- cubic aluminium phosphide, +3.6% uniaxial strain along [111], other dimensions held: PBEsol static relative permittivity 10.8; vs lab value: unstrained AlP (zincblende, F-43m): static permittivity = 9.8 (298 K)
- tetragonal Sc₃Rh₂Pd (P4/mmm): r2SCAN hyperbolic spectral bandwidth Δ(ħω) 0.00 eV, absorptive part ε2 of the interband dielectric function averaged from 800 to 2500 nm 35
- Ca3MgC6 (Pm): HSE06 arithmetic mean of the Voigt and Reuss shear moduli 18.49 GPa, E_Hill 50.88 GPa, Poisson's ratio (Voigt–Reuss–Hill average) 0.376, longitudinal wave speed cL in a polycrystal 6.401 km/s, S-wave velocity of the polycrystalline material 2.854 km/s, elastic-constant Debye temperature TD 381.7 K
- tetragonal TaNb₂Al₂ (P4/mbm): r2SCAN EFG tensor eigenvalue Vzz for Ta 4.00 ×10²¹ V/m², Ta quadrupolar asymmetry parameter ηQ 0.00, unsigned quadrupole coupling constant (QCC) of Ta 306 MHz, max. NQR freq. (Ta) 65.7 MHz, EFG tensor eigenvalue Vzz for Nb -3.08 ×10²¹ V/m², Nb quadrupolar asymmetry parameter ηQ 0.95